Calculations on Na2CaTa2O7 (I4/mmm) with r2SCAN yield a mean electron effective mass of 0.47 m_e. Calculations on PbBr<sub>4</sub> (C2/m) with r2SCAN yield a density of 4.60 g/cm³ and a cohesive energy of 2.23 eV/atom.